Calculated properties

Within DFT (PBEsol), AlWTiHf2N5 (Imm2) is found to have a volume of the unit cell (20 atoms) of 202.3 Å³ and a volume per atom of 10.12 Å³.
Ru3CuAl4 (Pmmm) was studied in AM05, where its cell volume V equals 104.5 Å³ and its number of atoms in the cell equals 8.
Within DFT (PBE), orthorhombic zinc germanium dinitride (Pna21) is found to have a unit cell volume of 188.4 Å³ and a number of atoms in the cell of 16.
Within HSE06+D3, LiAlGe3 (Pnma) is found to have a volume of the unit cell (20 atoms) of 386.8 Å³.
Y2Pt3Cu (R-3m) was studied in r2SCAN meta-GGA, where its unit cell volume (hexagonal axes) equals 324.5 Å³ and its number of atoms in the cell equals 18.
Within r2SCAN meta-GGA, Li2PbBeO4 (I-4) is found to have a conventional cell volume (Z = 2) of 171.2 Å³.
Within DFT (PBEsol), Sr2BiNbO6 (P4/mmm) is found to have a unit-cell volume of 153.0 Å³ and a number of atoms in the cell of 10.
sodium tetrahydroaluminate (I-4) was studied in DFT (PBE), where its conventional cell volume (12 atoms) equals 289.9 Å³ and its volume per atom equals 24.16 Å³.
CsGaSb2 (Pna21) was studied in r2SCAN+rVV10, where its volume of the unit cell equals 599.2 Å³, its number of formula units Z equals 4 and its volume per atom equals 37.45 Å³.
Within r2SCAN meta-GGA, copper iron disulfide (I-42d) is found to have a cell volume V (16 atoms) of 287.2 Å³ and a volume per atom of 17.95 Å³.
Co2RhAl3 (P4/mmm) was studied in r2SCAN meta-GGA, where its unit cell volume (6 atoms) equals 72.12 Å³ and its volume per atom equals 12.02 Å³.
AcCuSb2 (I4/mmm) was studied in r2SCAN+rVV10, where its unit cell volume (Z = 4) equals 424.5 Å³.
Within r2SCAN+rVV10, PbTiO4 (Cmmm) is found to have a cell volume of 144.8 Å³ and a number of atoms in the cell of 12.
Within r2SCAN meta-GGA, Mn3RhAl4 (P4/mmm) is found to have a unit cell volume of 109.3 Å³, a number of formula units Z of 1 and a volume per atom of 13.66 Å³.
PbCdSe2 (P3m1) was studied in DFT (PBEsol), where its unit-cell volume equals 134.1 Å³ and its number of atoms in the cell equals 4.
Within DFT (PBEsol), CrPt6Sb (P4/mmm) is found to have a unit cell volume (8 atoms) of 123.4 Å³.
HgOs3O9 (P6/mmm) was studied in r2SCAN meta-GGA, where its cell volume V equals 169.8 Å³, its number of atoms in the cell equals 13 and its volume per atom equals 13.06 Å³.
MgInAlTe4 (I-4) was studied in HSE06 hybrid DFT, where its unit cell volume (Z = 2) equals 486.6 Å³ and its volume per atom equals 34.75 Å³.
Cd2PtAg (P4/mmm) was studied in r2SCAN meta-GGA, where its unit cell volume equals 71.51 Å³, its number of atoms in the cell equals 4 and its volume per atom equals 17.88 Å³.
rock-salt yttrium monobismuthide (Fm-3m) was studied in DFT (PBE), where its cell volume V equals 253.2 Å³ and its number of formula units Z equals 4.
Within PET-OMAD-S (machine-learned potential), InAl3P4 (P3m1) is found to have a conventional cell volume of 173.1 Å³ and a number of atoms in the cell of 8.
Within r2SCAN meta-GGA, Cs3Au2F9 (C2/m) is found to have a conventional cell volume of 572.0 Å³ and a number of atoms in the cell of 28.
YVB4 (P6/mmm) was studied in r2SCAN meta-GGA, where its cell volume V equals 57.90 Å³, its number of formula units Z equals 1 and its volume per atom equals 9.650 Å³.
Within r2SCAN+rVV10, Cs2Ba3Cu2Sb2S10 (C2/m) is found to have a unit cell volume (Z = 2) of 998.6 Å³.
Within HSEsol, SrCaRu2Ge2 (P4mm) is found to have a conventional cell volume (6 atoms) of 128.6 Å³.
FeAl2B6 (R-3m) was studied in DFT (PBE), where its cell volume V (hexagonal axes) equals 221.5 Å³ and its number of atoms in the cell equals 27.
CsScO2 (P21/m) was studied in r2SCAN meta-GGA, where its cell volume equals 345.3 Å³ and its number of formula units Z equals 4.
Ba2PdCuBi2 (P-6m2) was studied in r2SCAN+rVV10, where its unit-cell volume (6 atoms) equals 185.0 Å³.
Within rev-vdW-DF2, 1T-niobium(IV) sulfide is found to have a volume of the unit cell of 56.63 Å³ and a number of atoms in the cell of 3.
Al3InPAsSb2 (Amm2) was studied in PBEsol+D3(BJ)-ATM, where its volume of the conventional unit cell equals 411.4 Å³ and its number of formula units Z equals 2.
BeGeAs2 (I-42d) was studied in r2SCAN meta-GGA, where its unit-cell volume equals 317.0 Å³ and its number of atoms in the cell equals 16.
Within DFT (PBEsol), Fe3Sn4 (C2/m) is found to have a cell volume of 250.5 Å³ and a number of atoms in the cell of 14.